C8Cr3Hf2Ta3 (P2/m) (under uniaxial strain of +4.5% in the [001] direction) was studied in PBEsol+DMFT, where its electronic specific heat coefficient equals 67.68 mJ/(mol K²).
Within r2SCAN, CrS2Sb (P2_1/m) is found to have a hull distance of 43 meV/atom, an energy of cohesion of 3.67 eV/atom, a Fermi-level density of states of 0.13 per eV per atom, a bare Sommerfeld coefficient of 1.20 mJ/(mol K²), a crystal density of 4.68 g/cc and a formation energy with SOC of -0.678 eV/atom.